First-principles data

HfPt7 (Fm-3m); GFN1-xTB (tight binding); volume of the conventional unit cell (32 atoms) 585.1 Å³